Calculated properties

Zn2GaAl3O8 in Cm; MACE-MPA-0+D3(BJ) (machine-learned potential); conventional cell volume (28 atoms): 285.1 Å³
ZrNH in P42/mmc; SevenNet-l3i5 (machine-learned potential); conventional cell volume (6 atoms): 64.92 Å³; volume per atom: 10.82 Å³
AlTi4N5 in P3m1; r2SCAN; conventional cell volume (70 atoms): 676.9 Å³; volume per atom: 9.670 Å³
CeMn₂Ge₂ in I4/mmm; PBEsol; conventional cell volume (Z = 2): 165.3 Å³
Ge4SiC3 in P3m1; PET-OMAD-S (machine-learned potential); conventional cell volume: 114.2 Å³; number of atoms in the cell: 8
Ca₂Y₆S₇ in Fm3̄m; r²SCAN+rVV10; conventional cell volume: 1342 Å³; number of formula units Z: 4
Pd8InSb2 in Cm; r2SCAN; conventional cell volume: 373.1 Å³; number of atoms in the cell: 22
VCu₂Ge in I4/mmm; PBEsol; conventional cell volume (Z = 2): 101.9 Å³
NaLuVO₄ in Pbcm; PBE+U; conventional cell volume (Z = 4): 343.0 Å³; volume per atom: 12.25 Å³
CdZnSSe in R3m; PW91; conventional cell volume (hexagonal axes): 295.1 Å³; number of atoms in the cell: 12
CsLuO₂ in Ima2; r2SCAN; conventional cell volume: 363.4 Å³; number of atoms in the cell: 16
NiAl₅ in P2/m; EAM (force field); conventional cell volume: 88.50 Å³; number of formula units Z: 1; volume per atom: 14.75 Å³
Zn₂ZrON₂ in R3m; HSE06+D3; conventional cell volume (hexagonal axes, 18 atoms): 213.7 Å³; volume per atom: 11.87 Å³
FeNi₄Cu₂ in C2/m; EAM (force field); conventional cell volume: 157.9 Å³; number of atoms in the cell: 14
RhPt in I4₁/amd; HSE06; conventional cell volume (Z = 4): 114.4 Å³
PdGaS3 in P2/m; r²SCAN+rVV10; conventional cell volume: 1661 Å³; number of atoms in the cell: 80